Computed values

La on Hf's site next to Y on Hf's site in HfO2 (Pca21) was studied in r²SCAN, where its metastable (0/1-) CTL above the VBM equals 0.30 eV and its metastable (1-/2-) CTL above the VBM equals 0.25 eV.